Calculated properties

When rhombohedral Na2BaAg2Sb2 (sodium barium silver antimonide) [R-3m] is calculated with r2SCAN+rVV10 shifted to the HSE06 gap, the calculated onset energy in excess of the band gap Eg is 0.53 eV, the absorption threshold for vertical transitions at α = 10 μm⁻¹ is 1.75 eV, the 589 nm absorption coefficient due to k-conserving transitions is 28 per μm and the ideal solar cell efficiency for a 0.5 μm thick absorber with direct absorption only is 3.6 %.
We ran r2SCAN shifted to the HSE06 gap on tetragonal CaMnSn intermetallic [P4/nmm] and found that its calculated onset energy in excess of the band gap Eg is 0.09 eV, its absorption threshold for vertical transitions at α = 10 μm⁻¹ is 1.23 eV, its 589 nm absorption coefficient due to k-conserving transitions is 47 per μm and its ideal solar cell efficiency for a 0.5 μm thick absorber with direct absorption only is 13.0 %.
When C8H24FeN2Se10Sn4 [I-4] is calculated with r2SCAN+rVV10 shifted to the HSE06 gap, the calculated onset energy in excess of the band gap Eg is 0.02 eV, the absorption threshold for vertical transitions at α = 10 μm⁻¹ is 2.27 eV, the 589 nm absorption coefficient due to k-conserving transitions is 2.2 per μm and the ideal solar cell efficiency for a 0.5 μm thick absorber with direct absorption only is 20.9 %.
When triclinic C12H10Br3N3O2 [P-1] is calculated with r2SCAN+rVV10 shifted to the HSE06 gap, the calculated onset energy in excess of the band gap Eg is 0.06 eV, the absorption threshold for vertical transitions at α = 10 μm⁻¹ is 2.03 eV and the ideal solar cell efficiency for a 0.5 μm thick absorber with direct absorption only is 19.8 %.
When hexagonal Ta3NbS6 (tantalum niobium sulfide) [P6_322] is calculated with r2SCAN shifted to the HSE06 gap, the calculated onset energy in excess of the band gap Eg is 0.37 eV, the absorption threshold for vertical transitions at α = 10 μm⁻¹ is 1.38 eV, the 589 nm absorption coefficient due to k-conserving transitions is 41 per μm and the ideal solar cell efficiency for a 0.5 μm thick absorber with direct absorption only is 9.2 %.
When rhombohedral K2Ni3PdF12 (potassium nickel palladium fluoride) [R-3m] is calculated with r2SCAN+U shifted to the HSE06 gap, the calculated onset energy in excess of the band gap Eg is 0.07 eV, the absorption threshold for vertical transitions at α = 10 μm⁻¹ is 3.15 eV, the 589 nm absorption coefficient due to k-conserving transitions is 1.7 per μm and the ideal solar cell efficiency for a 0.5 μm thick absorber with direct absorption only is 19.9 %.
When LaNbNi2Sn2 [Pmn21] is calculated with r2SCAN shifted to the HSE06 gap, the calculated onset energy in excess of the band gap Eg is 0.18 eV, the absorption threshold for vertical transitions at α = 10 μm⁻¹ is 0.94 eV, the 589 nm absorption coefficient due to k-conserving transitions is 60 per μm and the ideal solar cell efficiency for a 0.5 μm thick absorber with direct absorption only is 8.2 %.
We ran r2SCAN+rVV10 shifted to the HSE06 gap on monoclinic Ba2EuCl7 (barium europium chloride) [P2_1/c] and found that its calculated onset energy in excess of the band gap Eg is 0.05 eV, its absorption threshold for vertical transitions at α = 10 μm⁻¹ is 2.01 eV and its ideal solar cell efficiency for a 0.5 μm thick absorber with direct absorption only is 22.5 %.
When monoclinic NpSnBr6 (neptunium tin bromide) [C2/m] is calculated with r2SCAN+rVV10 shifted to the HSE06 gap, the calculated onset energy in excess of the band gap Eg is 0.07 eV and the ideal solar cell efficiency for a 0.5 μm thick absorber with direct absorption only is 22.8 %.
When trigonal Li3AcP2 (lithium actinium phosphide) [P-3m1] is calculated with r2SCAN shifted to the HSE06 gap, the calculated onset energy in excess of the band gap Eg is 0.30 eV, the absorption threshold for vertical transitions at α = 10 μm⁻¹ is 1.82 eV, the 589 nm absorption coefficient due to k-conserving transitions is 16 per μm and the ideal solar cell efficiency for a 0.5 μm thick absorber with direct absorption only is 23.4 %.
We ran r2SCAN+U shifted to the HSE06 gap on monoclinic CeTa3O9 (cerium tantalum oxide) [C2/m] and found that its calculated onset energy in excess of the band gap Eg is 0.25 eV, its absorption threshold for vertical transitions at α = 10 μm⁻¹ is 5.63 eV, its 589 nm absorption coefficient due to k-conserving transitions is 0.00 per μm and its ideal solar cell efficiency for a 0.5 μm thick absorber with direct absorption only is 5.4 %.
When wurtzite copper(I) hydride is calculated with r2SCAN shifted to the HSE06 gap, the calculated onset energy in excess of the band gap Eg is 0.94 eV, the absorption threshold for vertical transitions at α = 10 μm⁻¹ is 2.63 eV, the 589 nm absorption coefficient due to k-conserving transitions is 0.00 per μm and the ideal solar cell efficiency for a 0.5 μm thick absorber with direct absorption only is 7.5 %.
When monoclinic Ba2CmF8 [C2/m] is calculated with r2SCAN shifted to the HSE06 gap, the calculated onset energy in excess of the band gap Eg is 0.47 eV, the absorption threshold for vertical transitions at α = 10 μm⁻¹ is 2.70 eV, the 589 nm absorption coefficient due to k-conserving transitions is 0.00 per μm and the ideal solar cell efficiency for a 0.5 μm thick absorber with direct absorption only is 13.1 %.
We ran r2SCAN+rVV10 shifted to the HSE06 gap on Rb2AuBr [Cmcm] and found that its calculated onset energy in excess of the band gap Eg is 0.98 eV and its ideal solar cell efficiency for a 0.5 μm thick absorber with direct absorption only is 9.3 %.
We ran r2SCAN+rVV10 shifted to the HSE06 gap on monoclinic RbBiSnS3 (rubidium bismuth tin sulfide) [P2_1/m] and found that its calculated onset energy in excess of the band gap Eg is 0.33 eV, its absorption threshold for vertical transitions at α = 10 μm⁻¹ is 2.88 eV, its 589 nm absorption coefficient due to k-conserving transitions is 0.00 per μm and its ideal solar cell efficiency for a 0.5 μm thick absorber with direct absorption only is 14.9 %.
When monoclinic La3Co2O9 (lanthanum cobalt oxide) [Cc] is calculated with r2SCAN+U shifted to the HSE06 gap, the calculated onset energy in excess of the band gap Eg is 0.01 eV, the absorption threshold for vertical transitions at α = 10 μm⁻¹ is 2.04 eV, the 589 nm absorption coefficient due to k-conserving transitions is 12 per μm and the ideal solar cell efficiency for a 0.5 μm thick absorber with direct absorption only is 24.4 %.